DFT results

compound	space group	case	theory	electron mass in HSE06, in the lightest direction [mₑ]	electron mass in HSE06, in the heaviest direction [mₑ]	assured density-of-states mass of the electrons in HSE06 [mₑ]	complexity factor of the electrons in HSE06	assured complexity factor of the electrons in HSE06	least vertical distance from the electrons' band to the next, near its edge, in HSE06 [eV]
orthorhombic Bi2TiO5	Pnma, No. 62	carriers: electrons	hybrid DFT (HSE06)	0.55	1.76	0.79	1.1	1.1	0.00